Computed values

[r²SCAN+rVV10] Na2SrTeI2 in Pmmn: cell volume = 415.8 Å³, number of formula units Z = 2, volume per atom = 34.65 Å³
[r²SCAN] Li2Rh6B3 in P-6m2: cell volume = 122.3 Å³, number of formula units Z = 1
[r²SCAN] Ba3Pd3Sn2 in Pnma: cell volume = 963.5 Å³, number of formula units Z = 4, volume per atom = 30.11 Å³
[MACE-MPA-0 (machine-learned potential)] PtNi3 in Cmmm: cell volume = 98.45 Å³, number of atoms in the cell = 8
[r²SCAN] Cr4PuSe8 in R-3m: cell volume (hexagonal axes, 39 atoms) = 901.7 Å³
[r²SCAN+U] VB2O4 in Cc: cell volume (Z = 12) = 796.3 Å³, volume per atom = 9.480 Å³
[GGA-PBE] Cs2ZrSe3 in Cmcm: cell volume (24 atoms) = 931.4 Å³, volume per atom = 38.81 Å³
[PET-MAD-S 1.6+D3(BJ) (machine-learned potential)] In3Ga3N4Sb2 in Cm: cell volume = 423.1 Å³, number of formula units Z = 2